| crystal | symmetry | system | theory | result |
|---|---|---|---|---|
| tetragonal ScFePt₆ | P4/mmm | - | r²SCAN | free-carrier plasma energy without interband screening 4.55 eV; minimum unscreened plasma energy over polarizations 4.12 eV; solar absorptance of an opaque sample 37 %; luminous transmittance of a 10 nm thick film 11 %; width of the hyperbolic region 0.00 eV; ⟨ε2^inter⟩ (800–2500 nm) 37 |
| monoclinic V₃AsO₉ | Cc | - | r²SCAN | Bader volume averaged over V sites 7.9 Å^3; Bader volume averaged over As sites 16.2 Å^3; Bader volume averaged over O sites 18.3 Å^3 |
| monoclinic lithium tetrafluoroaurate | C2/c | F vacancy, site (0.13, 0.34, 0.18), multiplicity 8, Wyckoff letter f | DD-RSH-CAM | (+/0) defect level above the top of the valence band 4.01 eV; (+/0) defect level below the bottom of the conduction band 4.02 eV |
| triclinic C₁₆H₁₇NO₃S | P1̄ | - | r2SCAN+rVV10 | per-atom electron population of the occupied N(2p) states 3.5; VBM-referenced center of mass of the occupied N 2p partial DOS -6.21 eV; per-atom electron population of the occupied S(3p) states 4.0; VBM-referenced center of mass of the occupied S 3p partial DOS -2.28 eV |